DFT results

Q: What does r2SCAN meta-GGA give for vanadium iron boride (V₉Fe₄B₂) (Cmmm, No. 65) (remark: the magnetic order is undecided)?
A: The largest site-resolved magnetic moment is 2.56 μB, the Js is 0.36 T and the magnitude of the spin polarisation of the Fermi-level density of states is 13 %.

Task: estimate the r2SCAN meta-GGA result for NiCu₃Al₂ intermetallic (Cmmm, No. 65).
Answer: position of the reflectivity dip 630 nm and R_min at the reflectivity dip 46 %

Task: estimate the r2SCAN meta-GGA result for Ta₆Mo intermetallic (I4/mmm, No. 139) (under an applied pressure of 6 GPa).
Answer: a-axis length 3.240 angstrom, unit-cell parameter c 22.99 angstrom, density 16.26 g/cm3, ⟨dNN⟩ 2.803 angstrom, shortest bond length from Ta to its first coordination sphere 2.769 angstrom and first-shell Ta bond distance (max.) 3.363 angstrom

Task: estimate the r2SCAN+rVV10 with HSE06 band edges result for a missing Cd atom (V_Cd) in CdIn₄P₄Se (R3m, No. 160) (remark: further charges may be stable).
Answer: N_unpaired (q = -1) 1 and N_unpaired (q = -2) 0.00

Q: What does MACE-MPA-0 (machine-learned potential) give for barium lanthanum hafnium oxide (BaLaHf₂O₅) (P4/mmm, No. 123) (remark: without LO-TO splitting)?
A: The ω_max(Γ) is 525 cm^-1.

Q: What does HSE06 hybrid DFT give for Br₂Cl₄Fr₂Po (I4/mmm, No. 139)?
A: The calculated lowest direct bandgap is 3.92 eV, the calculated E_gap with SO coupling is 2.57 eV and the calculated Eg^dir (with SOC) is 2.97 eV.

Q: What does PET-OMat-S (machine-learned potential) give for cesium palladium mercury bromide (Cs₂PdHgBr₆) (I4/mmm, No. 139) (-3% [100] uniaxial strain)?
A: The volume per atom is 36.4 Å3/atom.

Task: estimate the WC result for bismuth aluminum oxide (BiAlO₃) (P4mm, No. 99) (under an applied pressure of 10 GPa).
Answer: volume per atom 10.3 Å3/atom

Task: estimate the r2SCAN+rVV10 with HSE06 band edges result for interstitial H in Ag3TaS4 (P-43m) (remark: further charges may be stable).
Answer: ZPL position for hole capture by a center of charge -1 1.40 eV, structural relaxation energy after a defect of charge -1 captures a hole 0.19 eV, ⟨ħω⟩ (h⁺ capture, initial q = -1) 89 meV, classical barrier for nonradiative hole capture in charge state -1 1.96 eV, photoluminescence peak energy for radiative recombination of a valence-band hole with the defect in charge state -1 1.21 eV and emission linewidth at 300 K for hole capture by the -1 charge state 0.31 eV

Q: What does r2SCAN with HSE06 band edges give for a Se-for-S substitution (Se_S) in lithium hexathiohypodiphosphate (P3̄m1, No. 164) (Wyckoff 6i, x = 0.23, y = 0.77, z = 0.24, growth conditions giving the defect its lowest formation energy) (remark: further charges may be stable)?
A: The E_f(q = +1, EF = E_VBM) is -0.21 eV and the E_f(q = 0, EF = E_VBM) is 0.09 eV.

Task: estimate the r2SCAN+rVV10 with HSE06 band edges result for a N-for-Te substitution (N_Te) in CuIn₃P₂Te₂ (P4̄m2, No. 115) (remark: further charges may be stable).
Answer: N_unpaired (q = 0) 1 and N_unpaired (q = -1) 0.00

Q: What does PET-MAD-S 1.6 (machine-learned potential) give for strontium platinum iodide (Sr₂PtI) (P2₁/m, No. 11)?
A: The bulk modulus is 32 GPa.